Within PET-OMat-S+D3(BJ) (machine-learned potential), S_Sn^× in a sheet of HfSnSSe3 (supercell size: 24 atoms, reference: pure elements) is found to have a formation energy of 1.94 eV.
Within r2SCAN, a neutral Y vacancy (site 2 of 2) in LaY4Al5 (P4/mmm) (40-atom cell, from the pure elements) is found to have a formation energy of 1.97 eV.
A neutral B-on-Mn antisite in MoMn2B4 (Immm) (35-atom cell, from the pure elements) was studied in PET-OMat-S (machine-learned potential), where its formation energy equals 2.95 eV.
A neutral Sr vacancy in SrCaO2 (R-3m) (Sr-rich) was studied in r2SCAN, where its formation energy equals 8.05 eV.
W_Ta^× (site 2 of 3) in Ta3W2Mo3P8 (Pm) (supercell size: 32 atoms, reference: pure elements) was studied in r2SCAN, where its formation energy equals 1.15 eV.
A neutral W-on-Se antisite (site 1 of 4) in NbW2ReSe8 (Imm2) (24-atom cell, from the pure elements) was studied in rVV10, where its formation energy equals 5.49 eV.
Within r²SCAN+U, v_Ca^× in Ca2V3O8 (C2/m) (in the calcium-rich limit) is found to have a formation energy of 7.19 eV.
Within r2SCAN, V_Mg^× in SmMgPt (P-62m) (in the magnesium-rich limit) is found to have a formation energy of 1.40 eV.
A neutral Te vacancy in GeAs4Te7 (P-3m1) (site 1b at 0 0 0.5, Te-rich) was studied in r²SCAN+rVV10, where its formation energy equals 1.01 eV.
A neutral In vacancy in Ti3InO (Cmcm) (30-atom cell, from the pure elements) was studied in vdW-DF2 (remark: doubtful: it includes the strain energy of another functional's geometry), where its formation energy equals 1.05 eV.
V_Ir^× in Mg3Y4Ir (P4/mmm) (supercell size: 32 atoms, reference: pure elements) was studied in PET-MAD-S 1.6 (machine-learned potential), where its formation energy equals 2.04 eV.
Within r2SCAN, Ga_Al^× in Sc2Ga5Al (Pbam) (supercell size: 32 atoms, reference: pure elements) is found to have a formation energy of 0.00 eV.
Within r2SCAN, a neutral O interstitial in SrBi2HfO6 (R3) (30-atom cell, from the pure elements) is found to have a formation energy of 0.56 eV.
Within PBEsol, H_i^× in MoIr2Co (I4/mmm) (supercell size: 32 atoms, reference: pure elements) is found to have a formation energy of 0.13 eV.
V_Ti^× in ZrTi2N4 (Cmcm) (in the titanium-rich limit) was studied in r2SCAN, where its formation energy equals 8.56 eV.
Within r2SCAN, V_Sb^× in La2Rh4SnSb3 (P4mm) (in the antimony-rich limit) is found to have a formation energy of 1.89 eV.
Within r2SCAN, V_C^× in Ta3C2 (R-3m) (in the carbon-rich limit) is found to have a formation energy of 1.49 eV.
Ga_Ti^× in L21 TiFe2Ga (supercell size: 32 atoms, reference: pure elements) was studied in r2SCAN (remark: doubtful: the cell may not be fully relaxed), where its formation energy equals 0.44 eV.
Within r²SCAN+rVV10, a neutral Si vacancy in SbSiSe3 (R-3) (Si-rich) is found to have a formation energy of 0.91 eV.
A neutral S vacancy (site 1 of 3) in TiPt2S3Se3 (Cm) (27-atom cell, from the pure elements) was studied in optB88-vdW (remark: doubtful: it includes the strain energy of another functional's geometry), where its formation energy equals 1.81 eV.
Ta_Ir^× in TaIrCo6 (P4/mmm) (supercell size: 32 atoms, reference: pure elements) was studied in r²SCAN+rVV10 (remark: doubtful: it includes the strain energy of another functional's geometry), where its formation energy equals -0.45 eV.
Ag_La^× in MgLaAgSi2 (I-4m2) (supercell size: 25 atoms, reference: pure elements) was studied in r²SCAN+SOC (remark: doubtful: it includes the strain energy of another functional's geometry), where its formation energy equals 3.65 eV.
Within SevenNet-0 (machine-learned potential), C_Mo^× in MoSiC2 (R3m) (supercell size: 28 atoms, reference: pure elements) is found to have a formation energy of 2.68 eV.
Within r2SCAN, V_Cd^× in Hg2CdZnS4 (I-42m) (in the cadmium-rich limit) is found to have a formation energy of 3.58 eV.
V_C^× in MAX-phase chromium aluminum carbide (in the carbon-rich limit) was studied in r2SCAN, where its formation energy equals 0.98 eV.
V_Ga^× (6-fold site) in Ba4Ga2O (P21/m) (supercell size: 28 atoms, reference: pure elements) was studied in PET-OMAD-S (machine-learned potential), where its formation energy equals 1.08 eV.
Within r²SCAN+rVV10, a neutral Hg vacancy in HgCdTe2 (P-4m2) (Hg-rich) is found to have a formation energy of 1.49 eV.
Within vdW-DF3-opt2, V_Sn^× (site 4 of 4) in Sn5Ge7 (P2) (Sn-rich case, periodic cell with 24 atoms) (remark: doubtful: it includes the strain energy of another functional's geometry) is found to have a formation energy of 2.13 eV.
A neutral Si vacancy in Ti2WSi2 (P4/mbm) (30-atom cell, from the pure elements) was studied in r2SCAN, where its formation energy equals 3.17 eV.
Y_Ga^× in CaYPd4Ga2 (P-6m2) (supercell size: 32 atoms, reference: pure elements) was studied in vdW-DF3-opt1 (remark: doubtful: it includes the strain energy of another functional's geometry), where its formation energy equals 0.40 eV.
Within r2SCAN, V_Cu^× in Zr6Cu7Zn16 (Fm-3m) (Wyckoff position 4a at (0, 0, 0), Cu-rich limit) is found to have a formation energy of 0.89 eV.
A neutral Cu-on-Co antisite in CoCuAl6 (Pmmm) (32-atom cell, from the pure elements) was studied in AM05 (remark: doubtful: it includes the strain energy of another functional's geometry), where its formation energy equals 0.69 eV.